Calculated properties

formula & functional & σ_cc/τ at zero doping and T = 300 K [×10¹⁸ per Ω m s] & σ_cc/τ at zero doping and T = 600 K [×10¹⁸ per Ω m s] & σ_cc/τ at zero doping and T = 900 K [×10¹⁸ per Ω m s] \\
\hline
FeB-type hafnium monosilicide & HSE06 with spin–orbit coupling & 87 & 96 & 110 \\